formula  space group  theory  calculated least direct gap [eV]  calculated band gap with spin-orbit coupling [eV]
CClF3  #36  DFT-HSE06  8.40  8.40